Q: What does MS1 give for Na4H4TeS3 in Cm?
A: The conduction-band effective mass is 0.31 mₑ.

Task: estimate the HSE06 result for Na₂PtC₆N₆ in P3̄1m ((0001) biaxial strain, ε = +1.5%).
Answer: conduction-band effective mass 3.38 mₑ

Q: What does MS-PBEl give for Rb₂AgP in Cmcm?
A: The conduction-band effective mass is 0.42 mₑ.

Q: What does r²SCAN+rVV10 give for K₃GaSb₂ in Ibam?
A: The conduction-band effective mass is 0.65 mₑ.

Q: What does LDA give for RbLaSeTe in R3m?
A: The conduction-band effective mass is 0.54 mₑ.

Task: estimate the LDA result for AgCuGa₂O₄ in P6̄m2.
Answer: conduction-band effective mass 0.43 mₑ

Task: estimate the MS-PBEl result for Rb₃SbF₆ in R3.
Answer: conduction-band effective mass 1.98 mₑ

Q: What does r²SCAN+rVV10 give for SnGe2As4 in P-42m?
A: The conduction-band effective mass is 0.24 mₑ.

Task: estimate the r2SCAN result for Tl₂TeSeO₆F₂ in Pm.
Answer: conduction-band effective mass 0.62 mₑ

Q: What does r²SCAN+rVV10 give for Li₃BaSb₂ in C2/m?
A: The conduction-band effective mass is 0.49 mₑ.

Q: What does r2SCAN give for CsCuC₂ in P4/mmm?
A: The conduction-band effective mass is 0.44 mₑ.

Task: estimate the r2SCAN result for ZnH₂C₄O₄ in C2/c.
Answer: conduction-band effective mass 4.80 mₑ

Task: estimate the r²SCAN+rVV10 result for C17H14ClNO2 in P-1.
Answer: conduction-band effective mass 4.20 mₑ

Task: estimate the BEEF-vdW result for Rb₂ZnAsH in P2₁/m.
Answer: conduction-band effective mass 0.36 mₑ

Task: estimate the PBEsol result for AlGa₃P₂Sb₂ in C2.
Answer: conduction-band effective mass 0.15 mₑ

Task: estimate the optB88-vdW result for Mg2Cd6S5Se3 in P3m1.
Answer: conduction-band effective mass 0.13 mₑ

Task: estimate the HSE06 result for Ba₃CaTe₂Se₂ in Cmmm (remark: doubtful).
Answer: conduction-band effective mass 0.38 mₑ

Q: What does HSE06 give for Ag3Hg2In3Te4Se4 in P2?
A: The conduction-band effective mass is 0.06 mₑ.

Q: What does r2SCAN give for Cs₂Cu₃PdF₁₂ in R3̄m?
A: The conduction-band effective mass is 3.30 mₑ.

Task: estimate the r2SCAN result for LaAgOS (lanthanum silver oxysulfide) in P4bm.
Answer: conduction-band effective mass 0.45 mₑ

Task: estimate the r²SCAN+rVV10 result for CsHoCoSe3 in Cmcm.
Answer: conduction-band effective mass 2.80 mₑ

Q: What does r2SCAN give for Sr₂MgSnO₅ in Cmc2₁?
A: The conduction-band effective mass is 0.37 mₑ.

Task: estimate the MN12-SX result for Cs3SO4F in P-43m.
Answer: conduction-band effective mass 0.54 mₑ

Task: estimate the r²SCAN+rVV10 result for TlSeO₂F in P2₁/m.
Answer: conduction-band effective mass 1.00 mₑ